DFT results

formula, symmetry, functional, remark, result
CuAlGeSe4, I-4, r2SCAN + spin-orbit coupling, "The undoped crystal's own electrons and holes change the coefficient by 10 μV/K or more up to 10¹⁸ per cm³ at 900 K, and the second set's often at heavier doping and lower temperature too. Those values hang on the gap, and on giving electrons and holes the same relaxation time. r2SCAN usually makes a gap too narrow. HSE06 gives these bands a gap of 1.95 eV", intrinsic electron or hole concentration at 600 K 4.7e+14 cm⁻³; intrinsic electron or hole concentration at 900 K 8.4e+16 cm⁻³
Cu2CdSnTe2S2, Fmm2, r2SCAN + spin-orbit coupling, "The undoped crystal's own electrons and holes change the coefficient by 10 μV/K or more up to 10¹⁹ per cm³ at 300 K, up to 10²⁰ at 600 K and up to 10²⁰ at 900 K, and the second set's often at heavier doping and lower temperature too. Those values, of which some even have their sign reversed, hang on the gap, and on giving electrons and holes the same relaxation time. r2SCAN usually makes a gap too narrow. HSE06 gives these bands a gap of 0.53 eV", intrinsic electron or hole concentration at 300 K 1.5e+18 cm⁻³; intrinsic electron or hole concentration at 600 K 1.1e+19 cm⁻³; intrinsic electron or hole concentration at 900 K 3.2e+19 cm⁻³
2H-MoS2, P63/mmc, r2SCAN + spin-orbit coupling, "The undoped crystal's own electrons and holes change the coefficient by 10 μV/K or more up to 10¹⁸ per cm³ at 900 K, and the second set's often at heavier doping and lower temperature too. Those values hang on the gap, and on giving electrons and holes the same relaxation time. r2SCAN usually makes a gap too narrow. HSE06 gives these bands a gap of 1.42 eV", intrinsic electron or hole concentration at 600 K 6.3e+15 cm⁻³; intrinsic electron or hole concentration at 900 K 3.5e+17 cm⁻³
PrCuPb, P63/mmc, r2SCAN + spin-orbit coupling, "The undoped crystal's own electrons and holes change the coefficient by 10 μV/K or more up to 10²¹ per cm³ at 300 K, up to 10²¹ at 600 K and up to 10²¹ at 900 K, and the second set's often at heavier doping and lower temperature too. Those values, of which some even have their sign reversed, hang on the overlap, and on giving electrons and holes the same relaxation time. r2SCAN can close a real gap. In the DFT code and without spin-orbit coupling, HSE06 gives these bands no gap", intrinsic electron or hole concentration at 300 K 8.2e+20 cm⁻³; intrinsic electron or hole concentration at 600 K 8.8e+20 cm⁻³; intrinsic electron or hole concentration at 900 K 1e+21 cm⁻³
Au3ScO6, P-1, r2SCAN + spin-orbit coupling, "The undoped crystal's own electrons and holes change the coefficient by 10 μV/K or more up to 10¹⁸ per cm³ at 900 K, and the second set's often at heavier doping and lower temperature too. Those values hang on the gap, and on giving electrons and holes the same relaxation time. r2SCAN usually makes a gap too narrow. HSE06 gives these bands a gap of 2.52 eV", intrinsic electron or hole concentration at 600 K 3e+15 cm⁻³; intrinsic electron or hole concentration at 900 K 3.3e+17 cm⁻³
W2NiB2, Immm, HSE06 + spin-orbit coupling, -, intrinsic electron or hole concentration at 300 K 1.9e+20 cm⁻³; intrinsic electron or hole concentration at 600 K 3.3e+20 cm⁻³; intrinsic electron or hole concentration at 900 K 5.4e+20 cm⁻³
InAlAs2, R3m, r2SCAN + spin-orbit coupling, -, intrinsic electron or hole concentration at 600 K 3.9e+14 cm⁻³; intrinsic electron or hole concentration at 900 K 2.7e+16 cm⁻³
LaBiOSe2, P4/nmm, HSE06 + spin-orbit coupling, -, intrinsic electron or hole concentration at 300 K 6.7e+15 cm⁻³; intrinsic electron or hole concentration at 600 K 1e+18 cm⁻³; intrinsic electron or hole concentration at 900 K 6.7e+18 cm⁻³
PrCoAl4, Pmma, r2SCAN + spin-orbit coupling, "The undoped crystal's own electrons and holes change the coefficient by 10 μV/K or more up to 10²¹ per cm³ at 300 K, up to 10²¹ at 600 K and up to 10²¹ at 900 K, and the second set's often at heavier doping and lower temperature too. Those values, of which some even have their sign reversed, hang on the overlap, and on giving electrons and holes the same relaxation time. In the DFT code and without spin-orbit coupling, HSE06 gives these bands no gap", intrinsic electron or hole concentration at 300 K 7.5e+20 cm⁻³; intrinsic electron or hole concentration at 600 K 8.7e+20 cm⁻³; intrinsic electron or hole concentration at 900 K 1e+21 cm⁻³
Ba2AuN, R-3m, HSE06 + spin-orbit coupling, -, intrinsic electron or hole concentration at 600 K 1.3e+16 cm⁻³; intrinsic electron or hole concentration at 900 K 5.5e+17 cm⁻³
SrRh2B2, Fddd, r2SCAN + spin-orbit coupling, "The undoped crystal's own electrons and holes change the coefficient by 10 μV/K or more up to 10²¹ per cm³ at 300 K, up to 10²¹ at 600 K and up to 10²¹ at 900 K, and the second set's often at heavier doping and lower temperature too. Those values hang on the overlap, and on giving electrons and holes the same relaxation time. r2SCAN can close a real gap. HSE06 gives these bands no gap", intrinsic electron or hole concentration at 300 K 7.6e+20 cm⁻³; intrinsic electron or hole concentration at 600 K 8.5e+20 cm⁻³; intrinsic electron or hole concentration at 900 K 1e+21 cm⁻³
CaPdTe, P63/mmc, HSE06 + spin-orbit coupling, -, intrinsic electron or hole concentration at 300 K 5.4e+16 cm⁻³; intrinsic electron or hole concentration at 600 K 9e+17 cm⁻³; intrinsic electron or hole concentration at 900 K 4.7e+18 cm⁻³
YMgInS4, Imma, HSE06 + spin-orbit coupling, -, intrinsic electron or hole concentration at 900 K 1.3e+15 cm⁻³
famatinite (Cu3SbS4), -, HSE06 + spin-orbit coupling, -, intrinsic electron or hole concentration at 300 K 4.4e+15 cm⁻³; intrinsic electron or hole concentration at 600 K 1.1e+18 cm⁻³; intrinsic electron or hole concentration at 900 K 9.7e+18 cm⁻³
In2Sn2O7, Fd-3m, r2SCAN + spin-orbit coupling, "The undoped crystal's own electrons and holes change the coefficient by 10 μV/K or more up to 10¹⁸ per cm³ at 900 K, and the second set's often at heavier doping and lower temperature too. Those values hang on the gap, and on giving electrons and holes the same relaxation time. r2SCAN usually makes a gap too narrow. HSE06 gives these bands a gap of 1.96 eV", intrinsic electron or hole concentration at 600 K 1.5e+15 cm⁻³; intrinsic electron or hole concentration at 900 K 1e+17 cm⁻³
CsLaZnTe3, Cmcm, r2SCAN + spin-orbit coupling, -, intrinsic electron or hole concentration at 900 K 1.9e+15 cm⁻³